DFT results

Mn$_{2}$Zn$_{6}$Ga (Fmmm, #69) by DFT-r2SCAN => E_above_hull 35 meV/atom, cohesion energy 2.08 eV/atom, density of states at the Fermi level 0.36 per eV per atom, band-structure Sommerfeld coefficient γ$_{band}$ 7.65 mJ/(mol K²), ρ 7.48 g/cc
Y$_{2}$Au$_{3}$Al$_{6}$ (P$\bar{6}$2m, #189) by DFT-r2SCAN => E_above_hull 33 meV/atom, cohesion energy 4.30 eV/atom, density of states at the Fermi level 0.48 per eV per atom, band-structure Sommerfeld coefficient γ$_{band}$ 12.4 mJ/(mol K²), ρ 7.13 g/cc, ΔE$_{f}$ with SOC -0.690 eV/atom
Sr3Au3Sn2 (Cmcm) by DFT-r2SCAN => E_above_hull 83 meV/atom, cohesion energy 3.50 eV/atom, density of states at the Fermi level 0.54 per eV per atom, band-structure Sommerfeld coefficient γ$_{band}$ 10.16 mJ/(mol K²), ρ 8.17 g/cc, ΔE$_{f}$ with SOC -0.743 eV/atom
ScPt$_{2}$ (I4$_{1}$/amd, #141) by DFT-r2SCAN => E_above_hull 0.0 meV/atom, cohesion energy 6.35 eV/atom, density of states at the Fermi level 0.35 per eV per atom, band-structure Sommerfeld coefficient γ$_{band}$ 2.52 mJ/(mol K²), ρ 14.77 g/cc, ΔE$_{f}$ with SOC -1.186 eV/atom
Sc$_{5}$Ni$_{2}$Ag (I4/mcm, #140) by DFT-r2SCAN => E_above_hull 28 meV/atom, cohesion energy 4.35 eV/atom, density of states at the Fermi level 0.85 per eV per atom, band-structure Sommerfeld coefficient γ$_{band}$ 16.08 mJ/(mol K²), ρ 4.82 g/cc
ErVB$_{4}$ (Pbam, #55) by DFT-r2SCAN => E_above_hull 0.0 meV/atom, density of states at the Fermi level 0.16 per eV per atom, band-structure Sommerfeld coefficient γ$_{band}$ 2.28 mJ/(mol K²), ρ 7.38 g/cc
TaVCo (Amm2, #38) by DFT-r2SCAN => E_above_hull 17 meV/atom, cohesion energy 5.96 eV/atom, density of states at the Fermi level 0.86 per eV per atom, band-structure Sommerfeld coefficient γ$_{band}$ 6.09 mJ/(mol K²), ρ 11.75 g/cc, ΔE$_{f}$ with SOC -0.179 eV/atom
La4Ni6Al23 (C2/m) by DFT-r2SCAN => E_above_hull 19 meV/atom, cohesion energy 4.34 eV/atom, density of states at the Fermi level 0.26 per eV per atom, band-structure Sommerfeld coefficient γ$_{band}$ 19.8 mJ/(mol K²), ρ 4.49 g/cc
GdPt$_{2}$AlSi (P4/nmm, #129) by DFT-r2SCAN => E_above_hull 0.0 meV/atom, cohesion energy 5.92 eV/atom, density of states at the Fermi level 0.54 per eV per atom, band-structure Sommerfeld coefficient γ$_{band}$ 6.30 mJ/(mol K²), ρ 11.2 g/cc, ΔE$_{f}$ with SOC -1.187 eV/atom
Ba$_{3}$Ga$_{2}$Si$_{3}$ (Cmcm, #63) by DFT-r2SCAN => E_above_hull 98 meV/atom, cohesion energy 3.68 eV/atom, density of states at the Fermi level 0.49 per eV per atom, band-structure Sommerfeld coefficient γ$_{band}$ 9.12 mJ/(mol K²), ρ 4.75 g/cc
ScPd$_{8}$Bi$_{2}$ (Immm, #71) by DFT-r2SCAN => E_above_hull 31 meV/atom, cohesion energy 4.21 eV/atom, density of states at the Fermi level 0.33 per eV per atom, band-structure Sommerfeld coefficient γ$_{band}$ 8.6 mJ/(mol K²), ρ 11.24 g/cc, ΔE$_{f}$ with SOC -0.418 eV/atom
SrZn$_{2}$GaGe (Imm2, #44) by DFT-r2SCAN => E_above_hull 29 meV/atom, cohesion energy 2.71 eV/atom, density of states at the Fermi level 0.20 per eV per atom, band-structure Sommerfeld coefficient γ$_{band}$ 2.30 mJ/(mol K²), ρ 5.96 g/cc
Zr$_{6}$Rh$_{7}$Al$_{16}$ (Fm$\bar{3}$m, #225) by DFT-r2SCAN => E_above_hull 0.0 meV/atom, cohesion energy 5.37 eV/atom, density of states at the Fermi level 0.49 per eV per atom, band-structure Sommerfeld coefficient γ$_{band}$ 33.3 mJ/(mol K²), ρ 6.11 g/cc
Nb$_{3}$Mn$_{8}$Ir (P3m1, #156) by DFT-r2SCAN => E_above_hull 68 meV/atom, cohesion energy 4.45 eV/atom, density of states at the Fermi level 0.71 per eV per atom, band-structure Sommerfeld coefficient γ$_{band}$ 20.0 mJ/(mol K²), ρ 8.82 g/cc, ΔE$_{f}$ with SOC -0.097 eV/atom
Sr$_{2}$PtSi$_{2}$ (C2/m, #12) by DFT-r2SCAN => E_above_hull 132 meV/atom, cohesion energy 4.47 eV/atom, density of states at the Fermi level 0.48 per eV per atom, band-structure Sommerfeld coefficient γ$_{band}$ 5.60 mJ/(mol K²), ρ 5.81 g/cc, ΔE$_{f}$ with SOC -0.739 eV/atom
Sb$_{2}$Te (Cmcm, #63) by r²SCAN+rVV10 => E_above_hull 84 meV/atom, cohesion energy 2.69 eV/atom, density of states at the Fermi level 0.48 per eV per atom, band-structure Sommerfeld coefficient γ$_{band}$ 3.39 mJ/(mol K²), ρ 6.79 g/cc, ΔE$_{f}$ with SOC 0.015 eV/atom
Ba$_{4}$PdP (C2/m, #12) by r²SCAN+rVV10 => E_above_hull 57 meV/atom, cohesion energy 3.50 eV/atom, density of states at the Fermi level 0.55 per eV per atom, band-structure Sommerfeld coefficient γ$_{band}$ 7.80 mJ/(mol K²), ρ 3.98 g/cc
VNi$_{5}$Zn$_{4}$ (P4/mmm, #123) by DFT-r2SCAN => E_above_hull 10 meV/atom, cohesion energy 3.62 eV/atom, density of states at the Fermi level 0.49 per eV per atom, band-structure Sommerfeld coefficient γ$_{band}$ 11.5 mJ/(mol K²), ρ 8.69 g/cc
GaCmI (P$\bar{3}$m1, #164) by r²SCAN+rVV10 => E_above_hull 0.0 meV/atom, cohesion energy 3.98 eV/atom, density of states at the Fermi level 0.07 per eV per atom, band-structure Sommerfeld coefficient γ$_{band}$ 0.19 ×10⁻⁴ k_B/K per atom, ρ 8.27 g/cc, net magnetisation 0.00 μB per formula unit
Hf$_{5}$ZnBi$_{3}$ (P6$_{3}$/mcm, #193) by DFT-r2SCAN => E_above_hull 13 meV/atom, cohesion energy 4.70 eV/atom, density of states at the Fermi level 0.39 per eV per atom, band-structure Sommerfeld coefficient γ$_{band}$ 8.19 mJ/(mol K²), ρ 13.61 g/cc, ΔE$_{f}$ with SOC -0.207 eV/atom
Ti$_{2}$Fe$_{4}$Al$_{3}$ (P$\bar{3}$m1, #164) by DFT-r2SCAN => E_above_hull 22 meV/atom, cohesion energy 4.61 eV/atom, density of states at the Fermi level 0.17 per eV per atom, band-structure Sommerfeld coefficient γ$_{band}$ 3.69 mJ/(mol K²), ρ 5.87 g/cc
CaAuP (P6$_{3}$/mmc, #194) by DFT-r2SCAN => E_above_hull 0.0 meV/atom, cohesion energy 3.98 eV/atom, density of states at the Fermi level 0.05 per eV per atom, band-structure Sommerfeld coefficient γ$_{band}$ 0.36 mJ/(mol K²), ρ 7.14 g/cc, ΔE$_{f}$ with SOC -1.028 eV/atom
PtAg$_{4}$Au$_{3}$ (C2/m, #12) by DFT-r2SCAN => E_above_hull 29 meV/atom, cohesion energy 3.48 eV/atom, density of states at the Fermi level 0.31 per eV per atom, band-structure Sommerfeld coefficient γ$_{band}$ 5.84 mJ/(mol K²), ρ 14.84 g/cc, ΔE$_{f}$ with SOC -0.046 eV/atom
Y2Ti2Si2C (I4/mmm) by DFT-r2SCAN => E_above_hull 5 meV/atom, cohesion energy 5.81 eV/atom, density of states at the Fermi level 0.46 per eV per atom, band-structure Sommerfeld coefficient γ$_{band}$ 7.56 mJ/(mol K²), ρ 4.41 g/cc
Ca2YGa6 (P6/mmm) by DFT-r2SCAN => E_above_hull 23 meV/atom, cohesion energy 3.45 eV/atom, density of states at the Fermi level 0.32 per eV per atom, band-structure Sommerfeld coefficient γ$_{band}$ 6.84 mJ/(mol K²), ρ 4.91 g/cc
ScAg$_{5}$Zn$_{2}$ (Amm2, #38) by DFT-r2SCAN => E_above_hull 119 meV/atom, cohesion energy 2.71 eV/atom, density of states at the Fermi level 0.68 per eV per atom, band-structure Sommerfeld coefficient γ$_{band}$ 12.72 mJ/(mol K²), ρ 8.67 g/cc
Sc$_{6}$Si$_{2}$SeS$_{3}$ (C2/m, #12) by DFT-r2SCAN => E_above_hull 32 meV/atom, cohesion energy 5.38 eV/atom, density of states at the Fermi level 0.30 per eV per atom, band-structure Sommerfeld coefficient γ$_{band}$ 8.5 mJ/(mol K²), ρ 3.62 g/cc
HfZrO (P2$_{1}$/c, #14) by DFT-r2SCAN => E_above_hull 37 meV/atom, cohesion energy 6.89 eV/atom, density of states at the Fermi level 0.30 per eV per atom, band-structure Sommerfeld coefficient γ$_{band}$ 2.13 mJ/(mol K²), ρ 10.16 g/cc, ΔE$_{f}$ with SOC -1.921 eV/atom
Ca2YZn (P4mm) by DFT-r2SCAN => E_above_hull 60 meV/atom, cohesion energy 2.57 eV/atom, density of states at the Fermi level 0.60 per eV per atom, band-structure Sommerfeld coefficient γ$_{band}$ 5.64 mJ/(mol K²), ρ 3.07 g/cc
SrMgZn$_{3}$ (P4$_{2}$/mmc, #131) by DFT-r2SCAN => E_above_hull 35 meV/atom, cohesion energy 1.77 eV/atom, density of states at the Fermi level 0.56 per eV per atom, band-structure Sommerfeld coefficient γ$_{band}$ 6.60 mJ/(mol K²), ρ 4.69 g/cc
BaPdAuIn (R3m, #160) by DFT-r2SCAN => E_above_hull 64 meV/atom, cohesion energy 3.67 eV/atom, density of states at the Fermi level 0.47 per eV per atom, band-structure Sommerfeld coefficient γ$_{band}$ 4.44 mJ/(mol K²), ρ 8.57 g/cc, ΔE$_{f}$ with SOC -0.680 eV/atom
Ru$_{2}$ZnGa$_{2}$ (P4/mbm, #127) by DFT-r2SCAN => E_above_hull 46 meV/atom, cohesion energy 4.21 eV/atom, density of states at the Fermi level 0.11 per eV per atom, band-structure Sommerfeld coefficient γ$_{band}$ 1.35 mJ/(mol K²), ρ 9.30 g/cc